At the DFT-r2SCAN level, SrV3O9 (C2221, no. 20) shows an energy of formation of -2.5 eV/atom.
At the r²SCAN+rVV10 level, TlPaCl6 (C2/m, no. 12) shows an energy of formation of -2.0 eV/atom.
At the DFT-r2SCAN level, Ag3Cu2PuO6 (C2/m) shows an energy of formation of -1.2 eV/atom.
At the DFT-r2SCAN level, LiZrIrSn (F-43m) shows an energy of formation of -0.9 eV/atom.
According to DFT-r2SCAN, BaSr6Au3 (P21/m, no. 11) has an energy of formation of -0.5 eV/atom.
At the DFT-r2SCAN level, WCoCu (I4mm, no. 107) shows an energy of formation of 0.3 eV/atom.
According to r²SCAN+rVV10, BaSrNiGa (R3m) has an energy of formation of -0.2 eV/atom.
At the r²SCAN+rVV10 level, Ta2W3Ge2Si8 (I4/mmm, no. 139) shows an energy of formation of -0.3 eV/atom.
At the DFT-HSE06 level, Sb3Te4 (P63/m, no. 176) shows an energy of formation of 0.1 eV/atom.
At the r²SCAN+rVV10 level, C16H14O4 (P-1, no. 2) shows an energy of formation of -0.2 eV/atom.
According to DFT-r2SCAN, MgHF (P4/nmm, no. 129) has an energy of formation of -1.9 eV/atom.
According to DFT-r2SCAN, TaMn4Rh (F-43m, no. 216) has an energy of formation of -0.1 eV/atom.